DFT results

Compound & Space group & Functional & Result \\
\hline
orthorhombic Pb$_2$NiN$_2$ (lead nickel nitride) & Fmmm & PBEsol+SOC & total magnetic moment 0.00 μB per formula unit \\
B20 MnSi & P213 & DFT (r2SCAN) & magnetic moment per formula unit 1.97 μB \\